DyPt2Ge2 in P4/nmm
functional: r2SCAN
remark: 4f levels left out
E_above_hull: 16 meV atom⁻¹
N(E_F): 0.51 per eV per atom
γ_band: 6.00 mJ/(mol K²)
ρ: 12.63 g/cm^3
ΔE_f with SOC: -0.910 eV/atom

Sr2NiCu in P6_3/mmc, No. 194
functional: r2SCAN+rVV10
E_above_hull: 22 meV atom⁻¹
crystal binding energy relative to isolated atoms: 3.25 eV/atom
N(E_F): 0.79 per eV per atom
γ_band: 7.48 mJ/(mol K²)
ρ: 4.21 g/cm^3

SrPd4As6 in C2/c
functional: r2SCAN
E_above_hull: 0.0 meV atom⁻¹
crystal binding energy relative to isolated atoms: 3.80 eV/atom
N(E_F): 0.03 per eV per atom
γ_band: 0.8 mJ/(mol K²)
ρ: 7.34 g/cm^3

ScCoPtSn in F-43m, No. 216
functional: r2SCAN
E_above_hull: 127 meV atom⁻¹
crystal binding energy relative to isolated atoms: 5.13 eV/atom
N(E_F): 0.23 per eV per atom
γ_band: 2.12 mJ/(mol K²)
ρ: 10.42 g/cm^3
ΔE_f with SOC: -0.690 eV/atom